Calculated properties

1. Sr2SeBr2 (space group No. 166): HSE06 computed band gap 4.39 eV
2. CaB4S7 (space group No. 31), Ca vacancy (V_Ca): r2SCAN with HSE06 band edges number of unpaired electrons in the +2 charge state 0.00, number of unpaired electrons in the -1 charge state 1, number of unpaired electrons in the -2 charge state 0.00
3. CdZnGaAsS2 (space group No. 156): HSE06 computed band gap 1.58 eV
4. ScNi15Al4 (space group No. 123): r²SCAN average volume per atom 11.2 Å³ per atom
5. Zr2SiSb3 (space group No. 115): r²SCAN average volume per atom 22.2 Å³ per atom
6. Ti2InZn (space group No. 123): PBEsol B_0 115 GPa
7. ZnSiGeO5 (space group No. 15): PBEsol electron effective mass 0.34 mₑ
8. BaMg2LaFe (space group No. 74), ordered, space group Imma: PET-OMat-S (machine-learned potential) S-wave velocity of the polycrystalline material 2.068 km s⁻¹, Θ_D (elastic) 223.5 K